Computed values

[r2SCAN] tetragonal Zr5Cd3 in P4/mmm, tetragonal: plasma frequency = 3.75 eV, rms Fermi velocity = 3.83 ×10⁵ m/s, resistivity times mean free path = 15.0 ×10⁻¹⁶ Ω m², lowest plasma frequency = 2.26 eV, highest plasma frequency = 4.30 eV, resistivity times mean free path along best axis = 10.9 ×10⁻¹⁶ Ω m²
[r2SCAN] hexagonal K3EuSi2O7 in P63/mmc, hexagonal: log moment slope with log volume = 0.16, hydrostatic bulk modulus = 93.1 GPa
[SCAN] TaPd6Zn in P4/mmm: density of states within about 0.2 eV of the Fermi level = 0.416 states/eV per atom
[r2SCAN+rVV10] trigonal ZrTeS in P3m1, trigonal: shear modulus = 20.7 GPa, Young's modulus = 50.9 GPa, Poisson ratio = 0.23, density = 5.15 g/cm³, hydrostatic bulk modulus = 26.8 GPa, universal anisotropy index = 2.8
[r2SCAN] tetragonal CaCoGa6 in P4/mmm, tetragonal: shear modulus = 38.5 GPa, Young's modulus = 99.7 GPa, Poisson ratio = 0.29, density = 6.11 g/cm³, hydrostatic bulk modulus = 80.8 GPa, universal anisotropy index = 0.11
[r2SCAN+rVV10] tetragonal K2CaMgSb2 in P-4m2, tetragonal: rms displacement along one axis at 0 K (K) = 0.070 Å, rms displacement along one axis at 0 K (Ca) = 0.052 Å, rms displacement along one axis at 0 K (Mg) = 0.065 Å, rms displacement along one axis at 0 K (Sb) = 0.043 Å
[r2SCAN+rVV10 shifted to the HSE06 gap] orthorhombic CsCeZnS3 in Cmcm, orthorhombic: refractive index at long wavelengths = 2.00, electronic permittivity = 4.02, refractive index at 589 nm = 2.05, birefringence at long wavelengths = 0.094, birefringence at 589 nm = 0.107, Abbe number = 29
[r2SCAN] tetragonal Fe2RhPt in P4/mmm, tetragonal: resistivity times mean free path along worst axis = 20.0 ×10⁻¹⁶ Ω m²
[r2SCAN+rVV10] rhombohedral Ba4HfS6 in R-3c, rhombohedral: shear modulus = 30.1 GPa, Young's modulus = 75.2 GPa, Poisson ratio = 0.25, density = 4.92 g/cm³, hydrostatic bulk modulus = 49.7 GPa, universal anisotropy index = 0.17
[r2SCAN] orthorhombic Sr4Cu3Au in Pmm2, orthorhombic: wavelength (dip in reflectance) = 720 nm, reflectance (dip in reflectance) = 56 %
[HSE06] orthorhombic MgSeO4 in Cmcm, orthorhombic, Cr_Mg: transition level above valence band (+1/0) = 3.43 eV, transition level below conduction band (+1/0) = 1.91 eV, transition level above valence band (0/-1) = 4.66 eV, transition level below conduction band (0/-1) = 0.69 eV, transition level above valence band (-1/-4) = 5.25 eV, transition level below conduction band (-1/-4) = 0.09 eV
[PET-MAD-S 1.6 (machine-learned potential)] rhombohedral Mg2CdZn2O5 in R-3m, rhombohedral: lowest optical phonon at the zone centre (negative if imaginary) = 77.67 cm⁻¹, mean lattice thermal conductivity at 300 K = 6.587 W/(m K), lattice thermal conductivity across the c axis at 300 K = 7.223 W/(m K), lattice thermal conductivity along the c axis at 300 K = 5.314 W/(m K), mean lattice thermal conductivity at 300 K with a single isotope of each element = 6.693 W/(m K)
[r2SCAN+rVV10] triclinic C11H11N3O2 in P-1, triclinic: energy above hull = 351 meV/atom, cohesive energy = 4.86 eV/atom, density = 1.44 g/cm³
[r2SCAN] monoclinic NaAlAs in C2/m, monoclinic, in the unit cell of NaInAs: mean distance to the nearest neighbour = 2.716 Å, mean distance from the Al site to its 4 nearest neighbours = 2.669 Å
[r2SCAN] orthorhombic Ca2PN3 in Cmce, orthorhombic, at 600 kelvin: median free path (heat carriers) = 12 nm, median speed (heat carriers) = 4.3 km/s, median lifetime (heat carriers) = 2.7 ps
[HSE06] orthorhombic Ba2ZnSi3 in Fmmm, orthorhombic, neutral V_Ba (next to 8 Si and 4 Zn), 24-atom host supercell, chemical potentials taken from the elemental phases (remark: doubtful: it includes the strain energy of another functional's geometry): defect formation energy = 2.26 eV
[r2SCAN] triclinic Nd7O5(SeO3)4Cl3 in P-1, triclinic: distance to the next valence band = 0.00 eV
[r2SCAN] CsRb3Na8 in P3m1: field gradient Vzz (Cs) = -0.74 ×10²¹ V/m², field gradient's asymmetry (Cs) = 0.00, quadrupole coupling size (Cs) = 0.061 MHz, highest NQR line (Cs) = 0.013 MHz
[OFR2] NbAu in Pnma: density of states within about 0.4 eV of the Fermi level = 0.808 states/eV per atom
[RPA+ on HSE06's orbitals] BN, Cu_i diffusion, zinc-blende, singly positive (remark: this method missed its lab check): migration barrier (in all three dimensions) = 0.37 eV
[r2SCAN+D3(BJ)-ATM] tetragonal KRbH2F4 in I422, tetragonal, under an applied pressure of 2 GPa: lowest optical phonon at the zone centre (negative if imaginary) = 70.74 cm⁻¹, mean electronic relative permittivity = 1.953, long-wavelength refractive index (mean over directions) = 1.397, birefringence (extraordinary less ordinary index) = -0.018
[r2SCAN+DMFT at 600 K with a fixed double counting, paramagnetic] hexagonal VSi2N4 in P63/mmc, hexagonal, double counting: fixed, bands: r2scan, kelvin: 600: paramagnet's gap by DMFT = 0.0 eV, paramagnet's largest lasting local moment along one axis by DMFT = 0.53 μB, largest instantaneous local moment along one axis by DMFT = 1.69 μB
[r2SCAN] hexagonal Ca2AgAuP2 in P-6m2, hexagonal: shear modulus = 38.5 GPa, Young's modulus = 98.2 GPa, Poisson ratio = 0.28, density = 5.94 g/cm³, hydrostatic bulk modulus = 67.4 GPa, universal anisotropy index = 0.49
[r2SCAN with HSE06 band edges] orthorhombic TlAlSiO4 in Pnma, orthorhombic, V_Tl (remark: further charges may be stable): transition level above valence band (0/-1) = 1.29 eV, transition level below conduction band (0/-1) = 3.53 eV
[r2SCAN] PbTi2O6 in C2/m, (10-1) surface, ending in O over O and Ti, from the bulk band edges: surface ionization energy = 7.55 eV
[PBEsol+SOC] Ta5Sb4 in I4/m: electron phonon coupling lambda = 0.28, three lowest branches share of lambda = 21 %, superconducting temperature = 0.00 K, superconducting temperature anisotropic = 0.00 K, Sommerfeld coefficient with phonon enhancement = 11 mJ/(K² mol of formula units), states of both spins at Fermi level = 0.41 per eV per atom
[r2SCAN] monoclinic LaCeY2N4 in P2/m, monoclinic: energy of formation = -1.75 eV per atom
[evGW0@r2SCAN] BiO2 in C2/c, +3% biaxial strain in the (001) plane, other dimensions held: computed band gap = 2.17 eV [measured: unstrained BiO2 (monoclinic, C2/c): optical gap 2.0 eV (powder, UV-Vis diffuse reflectance)]
[r2SCAN+rVV10] a-Zr0.53Hf0.32Si0.15O1.042N0.639 (remark: a learned potential made the glass): Cahill-Pohl minimum thermal conductivity at 300 K = 1.0 W/(m K), Cahill-Pohl minimum thermal conductivity at high temperature = 1.1 W/(m K), longitudinal speed of sound = 5.40 km/s, transverse speed of sound = 2.86 km/s
[PBEsol] monoclinic MgV2S2O4 in C2/m, monoclinic: hole mass (harmonic mean over directions) = 2.272 m_e, shear modulus (Hill average) = 26.27 GPa, Young's modulus (Hill average) = 67.16 GPa, highest zone-centre vibration of the computed cell = 863.4 cm⁻¹, energy of mixing from MgV2O6 and MgV2S6 in the C2/m structure = 20.78 meV/atom, Poisson's ratio (Hill average) = 0.278
[r2SCAN] Zr5Ti4Ir4 in I4/m: absorption of a small sphere in water (400 to 700 nm) = 14 μm²/μm³, absorption of a small sphere in water (700 to 1350 nm) = 5.3 μm²/μm³
[MACE-MPA-0 (machine-learned potential)] AlB2-type CrB2 in P6/mmm, +0.75% shear strain between [1-100] and [11-20] (remark: without LO-TO splitting): top optical phonon = 923 cm⁻¹